Simulation summary

Formula & Symmetry & System & Functional & Remark & FWHM at 300 K of the luminescence from hole capture by a centre of charge -1 [eV] \\
\hline
Cs3Al2Sb3 & P21/m & Cr on Al's site & r2SCAN+rVV10 with HSE06 band edges & further charges may be stable & 0.25 \\